When La6Co13Sb (I4/mcm) is calculated with r2SCAN, the electric field gradient (EFG) Vzz at antimony nuclei is -0.28 ×10²¹ V/m², the electric field gradient asymmetry η at the antimony nucleus is 0.00, the magnitude of the Sb quadrupole coupling constant is 3.73 MHz and the frequency of the uppermost Sb NQR line is 1.12 MHz. When Sc(SeO3)Br (Pnma) is calculated with r2SCAN, the electric field gradient (EFG) Vzz at scandium nuclei is -3.48 ×10²¹ V/m², the electric field gradient asymmetry η at the scandium nucleus is 0.35, the magnitude of the Sc quadrupole coupling constant is 18.5 MHz, the frequency of the uppermost Sc NQR line is 3.92 MHz, the electric field gradient (EFG) Vzz at selenium nuclei is -34.9 ×10²¹ V/m² and the electric field gradient asymmetry η at the selenium nucleus is 0.19. We ran r2SCAN+U on Mo2CeCsO8 (P-3m1, No. 164) and found that its electric field gradient (EFG) Vzz at cesium nuclei is -5.00 ×10²¹ V/m², its electric field gradient asymmetry η at the cesium nucleus is 0.00, its magnitude of the Cs quadrupole coupling constant is 0.415 MHz, its frequency of the uppermost Cs NQR line is 0.089 MHz, its electric field gradient (EFG) Vzz at molybdenum nuclei is 0.57 ×10²¹ V/m² and its electric field gradient asymmetry η at the molybdenum nucleus is 0.00. When Co2BiRbCl8 (R-3, No. 148) is calculated with r2SCAN+U+rVV10, the electric field gradient (EFG) Vzz at rubidium nuclei is 1.29 ×10²¹ V/m², the electric field gradient asymmetry η at the rubidium nucleus is 0.00, the magnitude of the Rb quadrupole coupling constant is 4.15 MHz, the frequency of the uppermost Rb NQR line is 2.08 MHz, the electric field gradient (EFG) Vzz at bismuth nuclei is -1.30 ×10²¹ V/m² and the electric field gradient asymmetry η at the bismuth nucleus is 0.00. When TcAgCsCl6 (P-31c, No. 163) is calculated with r2SCAN+rVV10, the electric field gradient (EFG) Vzz at technetium nuclei is -0.121 ×10²¹ V/m², the electric field gradient asymmetry η at the technetium nucleus is 0.05, the magnitude of the Tc quadrupole coupling constant is 0.378 MHz, the frequency of the uppermost Tc NQR line is 0.063 MHz, the electric field gradient (EFG) Vzz at chlorine nuclei is 14.4 ×10²¹ V/m² and the electric field gradient asymmetry η at the chlorine nucleus is 0.33. When SnZr5Ge2 (I4/mcm, No. 140) is calculated with r2SCAN, the electric field gradient (EFG) Vzz at tin nuclei is 2.91 ×10²¹ V/m², the electric field gradient asymmetry η at the tin nucleus is 0.00, the electric field gradient (EFG) Vzz at germanium nuclei is 8.15 ×10²¹ V/m², the electric field gradient asymmetry η at the germanium nucleus is 0.57, the magnitude of the Ge quadrupole coupling constant is 38.6 MHz and the frequency of the uppermost Ge NQR line is 6.26 MHz. When SnIn2Pd2RhLa3 (Amm2, No. 38) is calculated with r2SCAN, the electric field gradient (EFG) Vzz at rhodium nuclei is -3.41 ×10²¹ V/m², the electric field gradient asymmetry η at the rhodium nucleus is 0.35, the electric field gradient (EFG) Vzz at palladium nuclei is 15.2 ×10²¹ V/m², the electric field gradient asymmetry η at the palladium nucleus is 0.26, the magnitude of the Pd quadrupole coupling constant is 243 MHz and the frequency of the uppermost Pd NQR line is 71.9 MHz. When Pt12Co3V (P4/mmm, No. 123) is calculated with r2SCAN, the electric field gradient (EFG) Vzz at vanadium nuclei is -2.17 ×10²¹ V/m², the electric field gradient asymmetry η at the vanadium nucleus is 0.00, the magnitude of the V quadrupole coupling constant is 2.72 MHz and the frequency of the uppermost V NQR line is 0.584 MHz.